Calculated properties

When BeMn6Nb4Ni (P-3m1) is calculated with DFT-PBEsol, the volume is 12.5 A^3/atom.
We ran DFT-r2SCAN on BBe2F2KO3 (R-3c) and found that its net magnetization is 0.00 μB/atom.
We ran DFT-PBEsol on Cu3PS4 (Pmn21) (-1.6% biaxial strain in the (001) plane) (remark: doubtful) and found that its average high-frequency dielectric constant is 10.22 and its mean long-wavelength refractive index is 3.196.
We ran MEAM (force field) on CoFeNi2 (P4/mmm) and found that its G_VRH is 91.71 GPa, its E_VRH is 238.5 GPa, its elastic modulus C11 is 286.4 GPa, its elastic modulus C12 is 164.3 GPa, its elastic modulus C13 is 149.7 GPa and its elastic modulus C33 is 290.9 GPa.
We ran r2SCAN+DMFT at 600 K with a fixed double counting on Be5Fe5GaSi4 (I4) (double counting: fixed, bands: r2scan, kelvin: 600) and found that its spectral weight on magnetic ions normalised to the total at the poorer edge of the DMFT energy gap, assigned 0 if there is no gap or a broad band sets it is 0.00 %.
We ran DFT-r2SCAN on Cs2O4TiZn (P21) and found that its net magnetization is 0.00 μB/atom.
We ran DFT-r2SCAN on the (101) surface of BiCdLaO (P4/nmm) and found that its γ_surf is 0.59 J/m².
When wurtz-stannite Ag2CdS4Si (biaxially strained by -1.2% in the (010) plane) is calculated with DFT-r2SCAN, the volume is 22.0 A^3/atom.
When the (V_La + Ge_La) complex in hexagonal La2O3 is calculated with DFT-r2SCAN (remark: the host may rearrange around Ge_La–v_La(0); Ge_La–v_La can rearrange into a lower defect), the metastable (-/0) acceptor level above the valence band is 0.70 eV.
When Ag6CrF12 (R-3) is calculated with DFT-HSE06, the calculated band gap is 0.20 eV.
We ran DFT-r2SCAN on In2Ni3Ti (P4/mmm) and found that its calculated band gap is 0.00 eV.
We ran DFT-r2SCAN on F5NaNbORb2 (I4mm) and found that its average net Bader charge per Rb atom is 0.90 e, its average net Bader charge per Na atom is 0.90 e, its average net Bader charge per Nb atom is 2.52 e, its average net Bader charge per O atom is -1.15 e and its average net Bader charge per F atom is -0.81 e.
When La4CoSn8 (Pmm2) is calculated with DFT-r2SCAN, the lanthanum 5d density of states at the Fermi energy per eV per lanthanum atom is 0.46, the lanthanum 4f density of states at the Fermi energy per eV per lanthanum atom is 0.058, the cobalt 3d density of states at the Fermi energy per eV per cobalt atom is 0.66, the tin 5s density of states at the Fermi energy per eV per tin atom is 0.020 and the tin 5p density of states at the Fermi energy per eV per tin atom is 0.27.
We ran DFT-r2SCAN on AlSc2Si2 (P4/mbm) and found that its spectral reflectance R(λ) at 450 nm is 55 %, its spectral reflectance R(λ) at 550 nm is 53 %, its spectral reflectance R(λ) at 633 nm is 50 % and its spectral reflectance R(λ) at 650 nm is 50 %.
When Sc4ZrP5 (Immm) is calculated with DFT-r2SCAN, the bulk resistivity times mean free path along the axis where the product is largest is 42.3 ×10⁻¹⁶ Ω m².
We ran r2SCAN+rVV10 on BiCsRb2 (Fm-3m) (remark: without LO-TO splitting) and found that its ω_max(Γ) is 75 1/cm.
We ran DFT-r2SCAN on Y2Mn4Zn3C3 (C2/c) and found that its maximum spin moment within an atomic sphere is 2.62 μ_B and its E(best non-AM order) − E(best AM order) is -14 meV per magnetic atom.
We ran r2SCAN+rVV10 on PaPm3Rb3S8 (R-3m) (remark: 4f levels left out) and found that its hull distance is 13 meV atom⁻¹, its theoretical density is 4.30 g/cm^3, its net non-4f magnetic moment is 1 μB per formula unit and its ΔH_f (incl. SOC) is -2.079 eV/atom.
We ran PET-OMat-S (machine-learned potential) on TlRbLi2TeSe (Pm) (+1.5% biaxial strain in the (001) plane) and found that its volume is 29.8 A^3/atom.
When AgAl8Ga4La2Pt (I4/mmm) is calculated with r2SCAN+rVV10, the density of states N(E) averaged over approximately E_F ± 0.4 eV is 0.226 states/eV per atom.
We ran DFT-r2SCAN on CuPt2Y (P4/mmm) and found that its volume-normalized absorption cross section of a small nanosphere in water (400–700 nm) is 12 μm²/μm³ and its volume-normalized absorption cross section of a small nanosphere in water (700–1350 nm) is 2.6 μm²/μm³.
When Mn substituting for Cr in CrOF3 (P41) (1 in 8) is calculated with r2SCAN0, the calculated width of the largest electronic gap close to E_F is 4.290 eV, the calculated HOMO-LUMO gap is 4.290 eV, the net spin magnetization integrated over the cell is 9 μ_B and the maximum site-projected spin moment is 2.668 μ_B.
When LaP3O9 (C2221) is calculated with DFT-r2SCAN, the compression modulus is 69 GPa.
When CLa3S2 (C2/c) is calculated with DFT-r2SCAN, the perceptual lightness L* is 56, the a* coordinate in CIELAB color space is -2, the yellowness (b*) is 4 and the CIELAB chroma C* is 5.